Computed values

| Crystal | Space group | System | Method | BEEF-vdW formation energy [eV per atom] | σ(ΔEf) over the BEEF-vdW ensemble [eV per atom] | Spread in the energy relative to the mixture of competing phases [meV atom⁻¹] | Fraction of ensemble samples in which its formation from the competing phases is energetically favourable [%] |
|---|---|---|---|---|---|---|---|
| orthorhombic NbTa3C4 | Cmmm | compare: mixture | BEEF-vdW | -0.564 | 0.195 | 4 | 3 |